Compound, Space group, System, Functional, Remark, Result
Au4Si, "C222_1, no. 20", -, DFT (r2SCAN), -, number of electrons in occupied 5d states per Au atom 9.7; band center ε_5d − EF of occupied Au states -4.57 eV; number of electrons in occupied 3p states per Si atom 3.3; band center ε_3p − EF of occupied Si states -4.46 eV
LuOH, "F-43m, no. 216", -, MACE-MPA-0 (machine-learned potential), -, formation energy from the elements -2.47 eV/atom
Rh2InSi, "Pnma, no. 62", -, DFT (r2SCAN), -, calculated density 9.39 g/cc; decomposition energy (negative if stable) 116 meV per atom; energy of cohesion 5.06 eV/atom; total DOS at the Fermi energy 0.32 per eV per atom
NaLi2TlF6, R3, -, DFT (r2SCAN), -, formation energy from the elements -2.67 eV/atom
Cd4SiS6, "Cc, no. 9", -, DFT (r2SCAN), -, electron band mass 0.23 m₀
LiSrTmCl6, "P-31c, no. 163", -, r2SCAN+rVV10, 4f levels left out, energy above the convex hull 8 meV per atom; calculated density 3.36 g/cc
BiCuW2O8, "P-1, no. 2", -, HSE06 + spin-orbit coupling, -, "undoped Seebeck coefficient along the best-conducting direction at 900 K -945 uV/K; thermopower S at 900 K (undoped, direction of second-highest electrical conductivity) -287 uV/K; intrinsic thermopower along the third most conductive direction at 900 K -114 uV/K"
RbPbCrCl6, "P312, no. 149", -, r2SCAN+U+rVV10, -, number of electrons in occupied 4p states per Rb atom 6.0; barycentre of the filled part of the Rb 4p band referenced to the valence band edge Ev -9.03 eV; number of electrons in occupied 6s states per Pb atom 2.0; barycentre of the filled part of the Pb 6s band referenced to the valence band edge Ev -5.79 eV; number of electrons in occupied 6p states per Pb atom 1.2; number of electrons in occupied 3d states per Cr atom 4.4
SrCu9Si2, "I4_1/amd, no. 141", -, DFT (r2SCAN), -, width of the hyperbolic region 0.00 eV; average interband dielectric loss factor ε″ over the 800–2500 nm band 50
In3NSb2, "I-4m2, no. 119", "(100)-oriented surface, 6.3 Å thick film", r2SCAN+D3(BJ)-ATM, -, surface ionization potential (IP) 4.51 eV
W7Co6, R-3m, "+2.4% biaxial strain in the (10-10) plane, other dimensions held", DFT (r2SCAN), -, electronic density of states near the Fermi level (within about 0.4 eV) 0.871 states/eV per atom; strain energy per atom 31.47 meV per atom; average in-plane stress (tensile positive) 15.31 GPa
non-crystalline Si0.47Zn0.36Al0.17O1.55, -, -, r2SCAN+rVV10, a learned potential made the glass, mass density (ρ) 3.281 g/cc; elastic modulus 75.204 GPa; mean number of nearest neighbours around a cation 4.124; average bond length 1.785 angstrom; formation energy -2.592 eV/atom
La5Zn3, "I4/mcm, no. 140", -, DFT (r2SCAN), -, volume magnetization μ0M 0.008 T; Fermi-level spin polarization 3 %
SrB2S4, "P2_1/c, no. 14", for T = 300 K, DFT (r2SCAN), -, phonon frequency at 50% of cumulative κ_lat (grain size 100 nm) 63 cm^-1; phonon frequency at 90% of cumulative κ_lat (grain size 100 nm) 314 cm^-1
Heusler Ni2TiGa, Fm-3m, -, DFT (r2SCAN), -, highest phonon energy ħω_max 34 meV
monoclinic zirconia, "P2_1/c, no. 14", substitutional silicon impurity at the zirconium site complexed with a substitutional scandium impurity at the zirconium site, DFT (r2SCAN), some electrons of Sc_Zr–Si_Zr(-2) may be the host's own, "binding energy Eb ((Sc(Zr)–Si(Zr))′′ formed from Sc(Zr)′ + Si(Zr)′, isolated defects minus complex) 0.15 eV"
Ti2NiPdCu2In2, "P-4m2, no. 115", -, DFT (r2SCAN), -, Ti 3d projected DOS at the Fermi level (states/eV per Ti atom) 1.07; Ni 3d projected DOS at the Fermi level (states/eV per Ni atom) 0.40; Pd 4d projected DOS at the Fermi level (states/eV per Pd atom) 0.15; Cu 3d projected DOS at the Fermi level (states/eV per Cu atom) 0.14; In 5s projected DOS at the Fermi level (states/eV per In atom) 0.012; In 5p projected DOS at the Fermi level (states/eV per In atom) 0.21
Ti2CrIr5, "Pbam, no. 55", -, r2SCAN + spin-orbit coupling, -, magneto-crystalline anisotropy energy density K_MCA 0.13 MJ/m³; magnetic anisotropy energy (MAE) 0.096 meV per magnetic atom; total spin magnetisation (μ₀M_spin) 0.30 T
In0.0625Al0.25Ga0.6875N/GaN heterojunction grown on GaN(10−10), -, -, HSE06 + spin-orbit coupling, -, barrier height for electrons going from the first layer to the second layer -0.092 eV; calculated band gap of the first layer 3.457 eV; calculated band gap of the second layer 3.222 eV
RbTeCl6, "R-3m, no. 166", -, r2SCAN+rVV10, -, density of states at the Fermi level with spin-orbit coupling 0.37 per eV per atom
CsCu3S2, "P-3m1, no. 164", "substitutional chlorine impurity at the sulfur site, 1/12 substitution", DFT (r2SCAN), -, substitutional energy 1.45 eV
kesterite Ag2ZnGeSe4, -, positive charge carriers (holes), r2SCAN + spin-orbit coupling, "The undoped crystal's own electrons and holes change the coefficient by 10 μV/K or more up to 10¹⁹ per cm³ at 900 K, and the second set's often at heavier doping and lower temperature too. Those values, of which some even have their sign reversed, hang on the gap, and on giving electrons and holes the same relaxation time. r2SCAN usually makes a gap too narrow. HSE06 gives these bands a gap of 1.23 eV", absolute Seebeck coefficient S(T = 600 K) at doping level N = 1e+18 cm⁻³ 613 uV/K; absolute Seebeck coefficient S(T = 600 K) at doping level N = 1e+19 cm⁻³ 425 uV/K; absolute Seebeck coefficient S(T = 600 K) at doping level N = 1e+20 cm⁻³ 248 uV/K; absolute Seebeck coefficient S(T = 600 K) at doping level N = 1e+21 cm⁻³ 117 uV/K
C28H22O2S4, "P2_1/c, no. 14", external pressure of 1 GPa, rVV10, -, frequency of the lowest Γ-point optical mode (negative values denote imaginary frequencies) 17.05 cm^-1
KHoS2(10-14)/GaAs(110) heterojunction, -, -, r2SCAN+rVV10 with HSE06 band edges, 4f levels left out, barrier height for holes going from the film to the substrate -1.49 eV; barrier height for electrons going from the substrate to the film 0.381 eV